DFT results

[r2SCAN+rVV10] K3ScBr6 (C2): unit cell volume = 735.6 Å³, number of formula units Z = 2